When CdSb [Pbca] is calculated with MACE-MPA-0 (a learned potential that was trained on PBE), at its own relaxed structure and not DFT's, the unit-cell volume (Z = 8) is 485.4 Å³. When Sn3Bi2 [Pn-3m] is calculated with DFT (PBE), the unit cell volume is 390.8 Å³ and the number of formula units Z is 2. When ScAl2InO6 [No. 146] is calculated with DFT (PBEsol), the unit cell volume (hexagonal axes, Z = 3) is 299.7 Å³. When Pb3Sb2Te6 [No. 12] is calculated with r2SCAN+rVV10, the conventional cell volume is 769.6 Å³ and the number of atoms in the cell is 22. We ran DFT (r2SCAN) on WRuB4 [P-6m2] and found that its unit cell volume (6 atoms) is 55.14 Å³. When Sb8SeSTe10 [P-1] is calculated with revPBE+D3(BJ), the volume of the conventional unit cell is 592.8 Å³, the number of formula units Z is 1 and the volume per atom is 29.64 Å³. When Mn3Ge2 [No. 166] is calculated with PET-OMat-S (machine-learned potential), the cell volume (hexagonal axes, 30 atoms) is 412.8 Å³. When HgZn5S5Te [No. 156] is calculated with DFT (PBE), the conventional cell volume (12 atoms) is 270.4 Å³ and the volume per atom is 22.53 Å³. When KScIr5Ge2 [No. 123] is calculated with DFT (r2SCAN), the conventional cell volume is 167.9 Å³ and the number of formula units Z is 1. When Br [Cmce] is calculated with r2SCAN+D3(BJ), the cell volume V is 250.3 Å³ and the number of atoms in the cell is 8. When PbSb2O6 [No. 166] is calculated with DFT (r2SCAN), the volume of the conventional unit cell (hexagonal axes, Z = 9) is 1046 Å³. We ran PET-OMAD-S (machine-learned potential) on Mg2ScAg3 [No. 123] and found that its unit cell volume is 109.7 Å³ and its number of formula units Z is 1. We ran DFT (PBEsol) on AcOsN2 [No. 123] and found that its unit cell volume is 59.64 Å³ and its number of formula units Z is 1. When Sn13C [No. 119] is calculated with PET-OMat-S (machine-learned potential), the cell volume (28 atoms) is 931.6 Å³. When PtNi2 [P-3m1] is calculated with WC, the unit-cell volume (Z = 1) is 37.05 Å³ and the volume per atom is 12.35 Å³. We ran OFR2 on SbF3 [No. 40] and found that its unit cell volume (Z = 4) is 256.2 Å³.